Computed values

Formula, Symmetry, Functional, Result
tetragonal Tl2AgPSe4, "I-4, No. 82", r²SCAN+rVV10, unit cell volume (Z = 2) 445.3 Å³
rhombohedral AcI2F, "R3m, No. 160", r²SCAN+rVV10, "unit cell volume (hexagonal axes, Z = 3) 403.1 Å³; volume per atom 33.59 Å³"
ilmenite MgTiO3, -, AM05, unit cell volume (hexagonal axes) 307.5 Å³; number of atoms in the cell 30
cubic Ni2GaAl, "Fm-3m, No. 225", WC, unit cell volume 190.4 Å³; number of formula units Z 4; volume per atom 11.90 Å³
MgHg3O4, C2/m, r²SCAN+rVV10, unit cell volume 240.3 Å³; number of formula units Z 2
trigonal Hf2PtS4Se2, "P-3m1, No. 164", LDA, unit cell volume 183.2 Å³; number of formula units Z 1
K2TaBiO6, P4/mmm, PBEsol, unit cell volume 136.5 Å³; number of formula units Z 1
orthorhombic Rb2FCl, "Pma2, No. 28", PET-OMat-S (machine-learned potential), unit cell volume 264.9 Å³; number of formula units Z 2
Pt3NiSi4, Pm, PET-OMat-S (machine-learned potential), unit cell volume (Z = 1) 116.3 Å³
MoP2, Cmc21, PBEsol, unit cell volume 172.4 Å³; number of formula units Z 4
hexagonal SrMg6Zn4, "P-6m2, No. 187", HSE06, unit cell volume (Z = 1) 240.1 Å³
trigonal Sc2AuGa3, "P3m1, No. 156", r2SCAN, unit cell volume 109.7 Å³; number of atoms in the cell 6
SrPdCu, Imma, r2SCAN, unit cell volume 232.9 Å³; number of formula units Z 4; volume per atom 19.41 Å³
orthorhombic V72ZnGe23N24, "Fmm2, No. 42", r2SCAN, unit cell volume 5650 Å³; number of atoms in the cell 480
tetragonal Ti5S4, "I4/m, No. 87", r²SCAN+rVV10, unit cell volume (18 atoms) 292.8 Å³
anatase TiO2, I41/amd, PBEsol, unit cell volume (12 atoms) 136.0 Å³
tetragonal Ta4W5, "I4/mmm, No. 139", r2SCAN, unit cell volume (Z = 2) 300.5 Å³
Ca2AuGa3, Pmm2, r2SCAN, unit cell volume (6 atoms) 131.2 Å³
orthorhombic LaFCl2, "Cmcm, No. 63", SevenNet-0+D3(BJ) (machine-learned potential), unit cell volume (Z = 4) 379.6 Å³
orthorhombic CuCd2GaSe4, "Pmn21, No. 31", r2SCAN, unit cell volume (16 atoms) 403.7 Å³
hexagonal RbY2TlSe4, "P-6m2, No. 187", PBEsol, unit cell volume 229.3 Å³; number of atoms in the cell 8
Tl2FeS5, C2, r2SCAN, unit cell volume 869.8 Å³; number of atoms in the cell 32
Cu5O2(PO4)2, P-1, r2SCAN, unit cell volume (Z = 1) 188.4 Å³; volume per atom 11.08 Å³
Hg2Ta2O7, Imma, r2SCAN, unit cell volume 576.4 Å³; number of formula units Z 4; volume per atom 13.10 Å³